DFT results

At the r2SCAN+U level, rhombohedral NiSnO$_3$ (R$\bar{3}$, no. 148) shows a first-stage gravimetric O$_2$ release capacity of 7.1 %.